{"compound": "Na3PaPu3Te8", "space_group": "R-3m", "method": "r²SCAN+rVV10 shifted to the HSE06 gap", "computed onset energy in excess of the band gap E_g [eV]": 0.00, "direct optical absorption coefficient α at λ = 589 nm [per μm]": 7.2, "η_max of an ideal 0.5 μm thick solar cell (direct transitions only) [%]": 17.9}
{"compound": "V2CrSi6", "space_group": "C222", "method": "r2SCAN meta-GGA", "magnetization M [μB per atom]": 0.21}
{"compound": "Bi4Pt2Rh", "space_group": "C2/m", "system": "(001) slab, 6.1 Å thick", "method": "vdW-DF2", "remark": "doubtful: it includes the strain energy of another functional's geometry", "γ_surf [J/m^2]": 0.69}
{"compound": "CoFe3W2", "space_group": "P6_3/mmc", "method": "r2SCAN meta-GGA", "computed band gap [eV]": 0.00}
{"compound": "FeLu4Zn3", "space_group": "P4/mmm", "method": "MS1", "density of states within about 0.2 eV of the Fermi energy [states/eV per atom]": 0.638}
{"compound": "Ag2Al4Y3", "space_group": "C2/m", "method": "r2SCAN meta-GGA", "second-order elastic constant C46 [GPa]": -2.0}
{"compound": "NiP2Y", "space_group": "I-4m2", "method": "optB88-vdW", "density of states within about 0.2 eV of the Fermi energy [states/eV per atom]": 0.328, "mean Fermi velocity ⟨v_F⟩ [10⁵ m/s]": 5.870}
{"compound": "Pb7Bi4Se13", "space_group": "C2/m", "method": "r²SCAN+rVV10", "energy separation between the two highest valence bands [eV]": 0.14}
{"compound": "cubic AuZn (100)/tetragonal KAlF4 (001) junction", "method": "r²SCAN+rVV10", "remark": "this method failed a lab check: work of separation", "work per unit area to separate the interface into two free surfaces [J/m^2]": 0.261}
{"compound": "Ga4MnSe8Zn", "space_group": "P-4", "method": "r²SCAN+rVV10", "valence-band hole effective mass within the ab plane [m_e]": 1.9, "m_h* along c [m_e]": 2.0}
{"compound": "Co5Pt", "space_group": "P4/mmm", "method": "r2SCAN meta-GGA", "density [g/cm^3]": 11.6}
{"compound": "BrCl3K2Pd", "space_group": "Amm2", "method": "r²SCAN+rVV10", "electron m* (∥ c) [m_e]": 0.61, "electron effective mass along the b axis [m_e]": 0.73, "electron mass parallel to the a-axis [m_e]": 7.3}
{"compound": "In3AlO6", "space_group": "R-3", "method": "r2SCAN meta-GGA", "magnetization M [μB per atom]": 0.00}
{"compound": "Mg2N2Zn", "space_group": "I4/mmm", "system": "native Mg interstitial, at the chemical potentials of the host's decomposition phases", "method": "r²SCAN with HSE06 band edges", "remark": "further charges may be stable", "formation energy with the Fermi level at midgap [eV]": 3.59}
{"compound": "ZrTa2", "space_group": "Fd-3m", "system": "neutral Ta-on-Zr antisite, 24-atom cell", "method": "r²SCAN-L", "density of states within about 0.4 eV of the Fermi energy [states/eV per atom]": 1.813}
{"compound": "Cs2LiGeCl5", "space_group": "Cmc21", "method": "r²SCAN+rVV10", "energy above the convex hull [meV per atom]": 61, "energy of cohesion [eV per atom]": 3.35, "density [g/cm^3]": 3.20}
{"compound": "perovskite LaO3Ti", "space_group": "Pnma", "system": "migration of the O interstitial, ion charge: -2, path: the easiest", "method": "HSE06 on a learned potential's paths", "migration energy barrier [eV]": 0.23}
{"compound": "O8SeTe3", "space_group": "P-1", "system": "Cl on the O site, site multiplicity 2, Wyckoff letter i, coordinates 0.32, 0.36, 0.07", "method": "r²SCAN+rVV10 with HSE06 band edges", "remark": "further charges may be stable", "ε(1+/3+) − E_v [eV]": 0.82, "E_c − ε(1+/3+) [eV]": 3.14, "ε(0/1+) − E_v [eV]": 2.21, "E_c − ε(0/1+) [eV]": 1.75, "ε(1-/0) − E_v [eV]": 2.40, "E_c − ε(1-/0) [eV]": 1.57}
{"compound": "Ba2Co2ClF7", "space_group": "P21/m", "method": "r²SCAN+U", "energy above the convex hull [meV per atom]": 0.0, "density [g/cm^3]": 4.89}
{"compound": "Al7Pd2Zr3", "space_group": "R-3m", "method": "r2SCAN meta-GGA", "remark": "metallic, and in good metals electrons carry most of the heat", "Pugh's ratio B/G": 1.49, "longitudinal sound velocity [km/s]": 6.75, "transverse speed of sound [km/s]": 4.02, "average acoustic velocity [km/s]": 4.45, "T_D [K]": 516, "minimum lattice thermal conductivity [W/mK]": 1.2}
{"compound": "VCuGa2", "space_group": "P4/mmm", "method": "DFT (PBEsol)", "softest optical mode frequency at q = 0 (negative if unstable) [cm⁻¹]": 150.9, "phonon resistivity ρ_ph perpendicular to c at T = 300 K [μΩ cm]": 9.295, "phonon-limited resistivity along the c axis at 300 K [μΩ cm]": 7.851, "electron-phonon mass enhancement parameter λ": 0.116, "mean free path of electrons at 300 K [nm]": 20.45}
{"compound": "Fe12O13", "space_group": "P1", "system": "at T = 600 K", "method": "r²SCAN+U", "intragrain lattice thermal conductivity along a for a grain size of 100 nm [W/mK]": 2.4, "intragrain lattice thermal conductivity along b for a grain size of 100 nm [W/mK]": 2.3, "lattice thermal conductivity along the c axis within a single 100 nm grain [W/mK]": 2.2}
{"compound": "BaC4Fe3O12", "space_group": "R3", "method": "r²SCAN+U", "mean atomic volume [Å^3/atom]": 11.3}
{"compound": "AgCrHfS4", "space_group": "Cm", "method": "r²SCAN and PBEsol+U", "static ε_r": 23.9}
{"compound": "Cr4Ga17Pt", "space_group": "F-43m", "method": "r2SCAN meta-GGA", "electric field gradient V_zz at Cr [×10²¹ V/m²]": -0.83, "asymmetry parameter of the electric field gradient at Cr": 0.65, "magnitude of the Cr quadrupole coupling constant [MHz]": 3.00, "highest ν_NQR(Cr) [MHz]": 1.60}
{"compound": "Pd8Se", "space_group": "I4/mmm", "method": "r2SCAN meta-GGA", "electric field gradient V_zz at Se [×10²¹ V/m²]": -1.06, "asymmetry parameter of the electric field gradient at Se": 0.00}
{"compound": "ScTiAg", "space_group": "Cmcm", "method": "r2SCAN meta-GGA", "scandium 3d density of states at the Fermi energy per eV per scandium atom": 0.90, "titanium 3d density of states at the Fermi energy per eV per titanium atom": 0.99, "silver 4d density of states at the Fermi energy per eV per silver atom": 0.067}
{"compound": "NTaTi3", "space_group": "Pm-3m", "method": "r2SCAN meta-GGA", "compression modulus [GPa]": 188}
{"compound": "Mn2NbSi", "space_group": "Fm-3m", "method": "r2SCAN meta-GGA", "L* (CIELAB colour)": 75, "CIELAB a*": -2, "b*": -4, "C* (CIELAB color)": 4}
{"compound": "AuBa6Zn5", "space_group": "Cmmm", "method": "r2SCAN meta-GGA", "electronic DOS at the Fermi energy [per eV per atom]": 0.81}
{"compound": "bulk Janus 2H-MoSSe", "method": "r²SCAN+rVV10", "square root of the per-axis mean-square displacement (MSD) of Mo at 298 K [Å]": 0.066, "square root of the per-axis mean-square displacement (MSD) of Se at 298 K [Å]": 0.075, "square root of the per-axis mean-square displacement (MSD) of S at 298 K [Å]": 0.076}
{"compound": "Hf–Al–Zr–O glass (18.4 at.% Hf, 8.7 at.% Al, 7.7 at.% Zr and 65.2 at.% O)", "method": "r²SCAN+rVV10", "remark": "a learned potential made the glass", "ion-clamped dielectric constant": 4.10, "ε_s": 18.8}